* Li8Nb2O9 [No. 2], substitutional F impurity at the O site, site 2i at 0.02 0.36 0.86, in the growth that favours it most: r2SCAN with HSE06 band edges (remark: further charges may be stable) defect formation energy at the valence band maximum (q = +1) -3.19 eV, defect formation energy at the valence band maximum (q = 0) 0.77 eV
* cubic LaNi2(111) on a cubic Si(111) substrate: r2SCAN+rVV10 d_min (film–substrate) 2.24 Å